β-Ga2O3 [C2/m, no. 12] by SevenNet-l3i5 (machine-learned potential) -> unit-cell volume (20 atoms) 219.1 Å³
Zr3Cu3O [Fd-3m, no. 227] by r²SCAN -> volume of the unit cell (112 atoms) 1656 Å³, volume per atom 14.79 Å³
beta-WB by optB88-vdW -> cell volume V 83.84 Å³, number of formula units Z 4
CuSbTe2 [C2/m] by r2SCAN+rVV10 -> volume of the unit cell (16 atoms) 442.6 Å³
WMoCo [P3m1] by PBEsol -> cell volume V (Z = 1) 42.00 Å³, volume per atom 14.00 Å³
MnAu2 [I4/mmm, no. 139] by HISS -> conventional cell volume 103.6 Å³, number of atoms in the cell 6
Pb3HgSe4 [R-3m, no. 166] by GFN1-xTB (tight binding) -> cell volume (hexagonal axes) 605.0 Å³, number of formula units Z 3
Fe3Rh5 [Im-3m, no. 229] by r²SCAN -> unit cell volume (16 atoms) 219.5 Å³
PtSi4 [Ccce] by LDA -> conventional cell volume 299.8 Å³, number of formula units Z 4, volume per atom 14.99 Å³
NaDySe2 [R-3m, no. 166] by PBEsol -> unit cell volume (hexagonal axes) 298.8 Å³, number of formula units Z 3
Ag2GeTe3 [Imm2, no. 44] by r2SCAN+rVV10 -> unit-cell volume 369.4 Å³, number of formula units Z 2
Ca2LaP2 [P-3m1, no. 164] by r2SCAN+rVV10 -> volume of the unit cell 159.9 Å³, number of formula units Z 1
CSi5 [C222, no. 21] by PBEsol -> conventional cell volume 390.3 Å³, number of atoms in the cell 24
Tl2Y2ZrSe6 [C2/m, no. 12] by r2SCAN+rVV10 -> conventional cell volume (Z = 2) 649.0 Å³
Ca3ZnAl3Sn2 [P-62m] by PBEsol -> volume of the unit cell 203.8 Å³, number of atoms in the cell 9
HfV2C2Si [P3m1, no. 156] by PET-OMat-S (machine-learned potential) -> unit cell volume 72.45 Å³, number of formula units Z 1
Pd2ZnIn2 [P4/mbm, no. 127] by PET-OMAD-S (machine-learned potential) (remark: doubtful: it relaxed to a cell whose proportions differ from the given one's by over 8%) -> unit cell volume 176.8 Å³, number of atoms in the cell 10
Sc2O [I41/amd] by r²SCAN -> unit cell volume (Z = 4) 186.1 Å³, volume per atom 15.51 Å³
Y4Hf3ZrAs4 [C2/m] by HISS -> unit-cell volume 525.8 Å³, number of formula units Z 2, volume per atom 21.91 Å³
Ba2MgAsP [Cmc2_1, no. 36] by r²SCAN -> cell volume 632.8 Å³, number of atoms in the cell 20, volume per atom 31.64 Å³
Ni2Cu3In [P6/mmm, no. 191] by r²SCAN -> volume of the unit cell 79.20 Å³, number of atoms in the cell 6
spinel Sn3N4 by B3LYP -> volume of the conventional unit cell 754.9 Å³, number of atoms in the cell 56, volume per atom 13.48 Å³
Ge3Sn2SiN8 [Pm, no. 6] by LDA -> unit cell volume 179.5 Å³, number of formula units Z 1, volume per atom 12.82 Å³
LaRhB [Amm2, no. 38] by r²SCAN -> unit cell volume 2154 Å³, number of atoms in the cell 120, volume per atom 17.95 Å³